Computed values

With DFT-r2SCAN, we obtain for Ca5Te3O14 [Cmce] an energy separation ΔE to the next valence band of 0.00 eV. Calculations on PbSn4S8 [R-3m] with DFT-HSE06 yield a calculated energy gap including spin-orbit interaction of 0.00 eV. Calculations on PdPtTa2 [Cmmm, orthorhombic] (under biaxial strain of +0.5% in the (001) plane) with DFT-PBEsol yield an electronic DOS in a window of about ±0.2 eV centered on the Fermi energy of 0.637 states/eV per atom, a mean Fermi speed of 5.478 10⁵ m/s, an E_strained − E_unstrained of 1.203 meV/atom and an avg. in-plane stress (+ = tension) of 2.568 GPa. With DFT-r2SCAN, we obtain for FGdO [R-3m, rhombohedral] (evaluated at temperature T = 300 K) a wavenumber below which vibrational modes carry 50% of the heat current of 68 cm^-1 and a wavenumber below which vibrational modes carry 90% of the heat current of 183 cm^-1. With DD-RSH-CAM, we obtain for tantalum at an interstitial site in zincblende CdS [F-43m, cubic] (remark: further charges may be stable) a spectral width of the emission at T = 300 K (e⁻ capture, initial q = +4) of 0.37 eV. With r2SCAN+SOC, we obtain for electrons as charge carriers in O6ScTaZr [P42nm, tetragonal] a thermoelectric power (TEP) at 300 K with doping of 1e+18 per cubic centimetre of -698 μV/K, a thermoelectric power (TEP) at 300 K with doping of 1e+19 per cubic centimetre of -500 μV/K, a thermoelectric power (TEP) at 300 K with doping of 1e+20 per cubic centimetre of -304 μV/K and a thermoelectric power (TEP) at 300 K with doping of 1e+21 per cubic centimetre of -126 μV/K. Calculations on NaO3 [Imm2] with DFT-HSE06 yield a calculated bandgap energy of 3.33 eV. With r2SCAN+rVV10, we obtain for a Mn5Ge3 (0001) (P63/mcm)/InSe (0001) (P63/mmc) junction a shortest nearest-neighbor distance across the interface of 2.58 Å and a potential step due to the interface dipole of -1.49 eV.